Formula; Symmetry; Theory; Remark; Theoretical largest spacing between adjacent energy levels near the Fermi level [eV]; Theoretical HOMO-LUMO energy gap ΔE_HL [eV]; Maximum local spin moment [Bohr magnetons]
BeY3CrS7; P63; HSE; not the ground state; 1.951; 1.951; 2.924